compound, space group, functional, result
Ca2CN2H2, P-3m1, DFT (PBEsol), unit-cell volume 95.72 Å³; number of atoms in the cell 7
FrAmCl3, I4/mcm, r2SCAN+rVV10, volume of the unit cell (20 atoms) 694.4 Å³; volume per atom 34.72 Å³
V₂SnO₆, C2/c, HISS+SOC, unit-cell volume (36 atoms) 404.1 Å³; volume per atom 11.22 Å³
ZrMnAg₂Se₄, Fmm2, HSE06 hybrid DFT, volume of the unit cell 880.7 Å³; number of formula units Z 4